PbPtO₄ [I4₁md, no. 109] | r²SCAN+rVV10 | heat of formation: -0.82 eV per atom
Cr8N [P42/mnm] | PET-OMat-S (machine-learned potential) | heat of formation: -0.07 eV per atom
K₂FeCl₂F₂ [C2/m, no. 12] | r²SCAN+U | heat of formation: -2.36 eV per atom
Nb₂AlC MAX phase | DFT-HSE06 | heat of formation: -0.68 eV per atom
LiBa₂CuH₆ [Fm-3m, no. 225] | DFT-r2SCAN | heat of formation: -0.49 eV per atom
MgZr₃Pd₁₂ [P4/mmm, no. 123] | DFT-r2SCAN | heat of formation: -0.78 eV per atom
UFeSi [Pnma, no. 62] | DFT-r2SCAN | heat of formation: -0.36 eV per atom
VCr7 [P4/mmm] | RPA@r²SCAN | heat of formation: -0.05 eV per atom